Calculated properties

## Al1 C3 Ga2 Mn3 Sc6 (space group C2/m)
PBEsol results
volume of the unit cell: 443.1 Å³
number of formula units Z: 2

## Mo1 Si4 Ti1 V2 (space group Pmm2)
MACE-MPA-0 (machine-learned potential) results
volume of the conventional unit cell (8 atoms): 110.4 Å³

## IrPdSi (space group F-43m)
r2SCAN results
cell volume V: 178.9 Å³
number of formula units Z: 4

## Er₂TeS (space group R-3m, rhombohedral)
PBEsol results
volume of the unit cell (hexagonal axes): 294.0 Å³
number of atoms in the cell: 12
volume per atom: 24.50 Å³